ScHfZr (Cmcm, no. 63) was studied in r²SCAN, where its magnetic moment equals 0.00 μB per atom.